Simulation summary

Task: estimate the DFT-r2SCAN result for Na2Zn(PO4)(OH) (P21/c).
Answer: quadrupole coupling size (H) 0.237 MHz, highest NQR line (H) 0.182 MHz, field gradient Vzz (P) -2.81 ×10²¹ V/m² and field gradient's asymmetry (P) 0.71

Task: estimate the DFT-r2SCAN result for beta-magnesium silver antimonide (P4/nmm).
Answer: resistivity times mean free path along worst axis 76.3 ×10⁻¹⁶ Ω m²

Q: What does DFT-r2SCAN give for melilite-type Be2Y2GeO7 (at 300 K)?
A: The lattice thermal conductivity (a) is 5.0 W/(m K), the lattice thermal conductivity (b) is 5.0 W/(m K) and the lattice thermal conductivity (c) is 6.0 W/(m K).

Q: What does r2SCAN+SOC give for double half-Heusler InNi2Ti2Sb (remark: The undoped crystal's own electrons and holes change the coefficient by 10 μV/K or more up to 10¹⁹ per cm³ at 600 K and up to 10²⁰ at 900 K, and the second set's often at heavier doping and lower temperature too. Those values, of which some even have their sign reversed, hang on the gap, and on giving electrons and holes the same relaxation time. HSE06 gives these bands a gap of 0.60 eV)?
A: The undoped Seebeck coefficient (300 K) is -223 μV/K, the undoped Seebeck coefficient (600 K) is -142 μV/K and the undoped Seebeck coefficient (900 K) is -130 μV/K.

Q: What does r2SCAN+rVV10 give for SrCa2ZnSe4 (Cmcm)?
A: The mean electron effective mass is 0.40 electron masses.

Task: estimate the r2SCAN-L result for AlAu2Ca2 (C2/c) (remark: doubtful: it includes the strain energy of another functional's geometry).
Answer: formation energy -0.68 eV per atom

Q: What does DFT-r2SCAN give for PdRb2F4 (P4/mmm) (at 300 K)?
A: The lattice thermal conductivity is 1.0 W/(m K), the isotopically pure lattice thermal conductivity is 1.0 W/(m K), the lattice thermal conductivity in 100 nm grains is 0.86 W/(m K), the lattice thermal diffusivity is 0.58 mm²/s, the isochoric heat capacity is 1.78 MJ/(m³ K) and the heat capacity weighted anharmonic linewidth percent of frequency is 7.3.

Q: What does MS-PBEl give for V_Se^0 (site 3 of 3) in TiHf2Se3Te3 (P3m1) (36-atom cell)?
A: The density of states within about 0.4 eV of the Fermi level is 0.339 states/eV per atom.

Q: What does DFT-r2SCAN give for SnSr4Si3 (Pmm2)?
A: The plasma frequency is 2.24 eV, the rms Fermi velocity is 4.18 ×10⁵ m/s, the resistivity times mean free path is 44.7 ×10⁻¹⁶ Ω m², the lowest plasma frequency is 1.05 eV, the highest plasma frequency is 2.99 eV and the resistivity times mean free path along best axis is 25.9 ×10⁻¹⁶ Ω m².

Q: What does r2SCAN+SOC give for electrons in AlBiS3 (P2_1/c)?
A: The Seebeck coefficient at 600 K (doping 1e+18 per cm³) is -720 μV/K, the Seebeck coefficient at 600 K (doping 1e+19 per cm³) is -522 μV/K, the Seebeck coefficient at 600 K (doping 1e+20 per cm³) is -324 μV/K and the Seebeck coefficient at 600 K (doping 1e+21 per cm³) is -126 μV/K.

Q: What does r2SCAN+rVV10 give for Nd4N2Te3 (Pnma)?
A: The elastic constant (C44) is 20.0 GPa, the elastic constant (C55) is 25.7 GPa and the elastic constant (C66) is 16.4 GPa.

Task: estimate the r2SCAN+rVV10 result for Au(111) on Ga2O3(01−12) (corundum structure).
Answer: spacing 2.22 Å

Q: What does DFT-r2SCAN give for InAl3P4 (P3m1) (+2.25% shear strain between [0001] and [1-100])?
A: The energy relative to the unstrained cell is 1.260 meV/atom and the shear stress is 0.824 GPa.

Task: estimate the DFT-r2SCAN result for Ba3Pt3In (C2/m).
Answer: states at the Fermi level 0.46 per eV per atom

Task: estimate the r2SCAN+rVV10 with HSE06 band edges result for the LiOH(001)/GaAs(100) heterojunction.
Answer: valence offset (film less substrate) -3.78 eV and conduction offset (film less substrate) 1.10 eV

Task: estimate the DFT-r2SCAN result for NiAs-type SnIr.
Answer: phonon energy below which half of the resistivity at 77 K lies 8.1 meV

Task: estimate the DFT-r2SCAN result for MnNi5Se8 (F-43m).
Answer: magnetisation 0.099 T and spin polarisation at Fermi level -54 %

Q: What does DFT-r2SCAN give for the (111) surface of B2 MnNi (Pm-3m)?
A: The work function is 4.02 eV.

Task: estimate the r2SCAN+U result for CsCr2ThO8 (P-1).
Answer: mean Bader basin volume (Cs) 36.9 Å³, mean Bader basin volume (Cr) 7.7 Å³, mean Bader basin volume (Th) 19.1 Å³ and mean Bader basin volume (O) 19.2 Å³

Task: estimate the DFT-r2SCAN result for Al3La2Si (Pmm2).
Answer: states at the Fermi level per eV per atom of its element (La 5d) 0.72, states at the Fermi level per eV per atom of its element (La 4f) 0.055, states at the Fermi level per eV per atom of its element (Al 3p) 0.18 and states at the Fermi level per eV per atom of its element (Si 3p) 0.098

Task: estimate the r2SCAN+U+rVV10 result for VK4Br6 (R-3c).
Answer: energy above hull 0.0 meV/atom and density 3.31 g/cm³

Task: estimate the DFT-r2SCAN result for KNa2AsO4 (I-42m).
Answer: energy above hull 0.0 meV/atom, cohesive energy 4.04 eV/atom and density 3.13 g/cm³

Q: What does DFT-r2SCAN give for K3O3N(100) surface (I4cm) (outermost layer K, subsurface O)?
A: The tensile surface stress averaged over directions is 0.2 N/m.

Task: estimate the DFT-r2SCAN result for SnHfSr2O6 (P2_1/c) (at 600 K).
Answer: lattice thermal conductivity 2.6 W/(m K), isotopically pure lattice thermal conductivity 2.6 W/(m K), lattice thermal conductivity in 100 nm grains 2.2 W/(m K), lattice thermal diffusivity 0.89 mm²/s, isochoric heat capacity 2.90 MJ/(m³ K) and heat capacity weighted anharmonic linewidth percent of frequency 5.5